First-principles data

| Crystal | Symmetry | System | Method | Remark | Intragrain lattice thermal conductivity along a for a grain size of 100 nm [W/m-K] | Lattice thermal conductivity κ_L of an individual 100 nm crystallite along the b axis [W/m-K] | κ_L along c in a single 100 nm grain [W/m-K] |
|---|---|---|---|---|---|---|---|
| Li2SeO4 | R-3, no. 148 | at 300 K | r²SCAN | - | 2.3 | 2.3 | 3.9 |
| Ba2Mn(BO3)2 | R-3m | at 300 K | r2SCAN+U | - | 1.6 | 1.6 | 0.95 |
| βII-Li3VO4 | - | at 300 K | r²SCAN | - | 11 | 7.7 | 13 |
| MnSbSe4 | P2/m, no. 10 | at 300 K | r2SCAN+rVV10 | metallic, and in good metals electrons carry most of the heat; the lattice part leaves out scattering by electrons, so may be too high | 0.65 | 6.8 | 5.5 |
| BiCdSe2I | C2/m, no. 12 | at 300 K | r2SCAN+rVV10 | - | 0.48 | 0.84 | 0.43 |
| TlLuSe2 | R-3m, no. 166 | at 600 K | r2SCAN+rVV10 | - | 0.70 | 0.70 | 0.47 |
| LiScP2O7 | P21, no. 4 | at 300 K | r²SCAN | - | 2.6 | 2.4 | 2.5 |
| MgNiO2 | R-3m, no. 166 | at 300 K | r2SCAN+U | - | 17 | 17 | 11 |
| Sr2TaN3 | C2/c, no. 15 | at 300 K | r²SCAN | - | 2.0 | 1.7 | 1.6 |
| SrMo2O4(AsO4)2 | P21/c | at 300 K | r²SCAN | - | 2.0 | 0.97 | 1.3 |
| Al11O15N | P1 | at 600 K | r²SCAN | - | 8.1 | 9.1 | 7.8 |
| Sr2CdAs2 | Cmc21, no. 36 | at 300 K | r2SCAN+rVV10 | - | 1.9 | 0.95 | 1.3 |
| MnSiF6 | R-3, no. 148 | at 300 K | r2SCAN+U | - | 2.2 | 2.2 | 3.0 |
| LaSeCl | Pnma, no. 62 | at 600 K | r2SCAN+rVV10 | - | 1.2 | 1.2 | 1.0 |
| GaGeAsS | P3m1 | at 300 K | r2SCAN+rVV10 | - | 15 | 15 | 0.99 |
| SrBiO2Br | Cmcm, no. 63 | at 300 K | r²SCAN | - | 2.8 | 0.73 | 4.6 |
| CaCr2O4 | Pnma, no. 62 | at 600 K | r2SCAN+U | - | 4.9 | 11 | 5.5 |
| MnGeO3 | C2/c, no. 15 | at 300 K | r2SCAN+U | - | 3.5 | 2.9 | 4.7 |
| CaAl2Ge2O8 | P-3, no. 147 | at 600 K | r²SCAN | - | 2.7 | 2.7 | 2.1 |
| CaZnGe2O6 | C2/c, no. 15 | at 600 K | r²SCAN | - | 2.2 | 2.2 | 3.2 |
| ZnBeSe2 | Pmn21 | at 600 K | r²SCAN | - | 5.8 | 3.9 | 4.3 |
| SrAgAs | P-62m, no. 189 | at 300 K | r²SCAN | metallic, and in good metals electrons carry most of the heat; the lattice part leaves out scattering by electrons, so may be too high | 0.70 | 0.70 | 1.0 |
| BiScS3 | P21/m, no. 11 | at 300 K | r2SCAN+rVV10 | - | 1.4 | 3.5 | 1.1 |
| BaNb8O14 | Pbam, no. 55 | at 600 K | r²SCAN | - | 1.9 | 2.5 | 3.1 |
| Nd2O2Te | I4/mmm | at 600 K | r²SCAN | - | 3.6 | 3.6 | 1.1 |
| Ba2ZnS3 | Pnma | at 600 K | r2SCAN+rVV10 | - | 0.92 | 1.1 | 0.80 |
| SrCaZnAs2 | Cmc21 | at 300 K | r2SCAN+rVV10 | - | 2.6 | 1.4 | 1.8 |
| BaSr2Si3O9 | P-1, no. 2 | at 600 K | r²SCAN | - | 0.94 | 0.93 | 0.96 |
| YHf2F11 | Ibam | at 300 K | r²SCAN | - | 1.6 | 1.4 | 0.87 |
| RbAlSe2 | Fddd, no. 70 | at 300 K | r2SCAN+rVV10 | - | 2.1 | 0.39 | 0.31 |
| Sr2Fe2OSe2F2 | I4/mmm, no. 139 | at 600 K | r²SCAN | - | 2.0 | 2.0 | 0.87 |
| HP2-SiS2 | - | at 600 K | r²SCAN | - | 1.4 | 1.7 | 1.3 |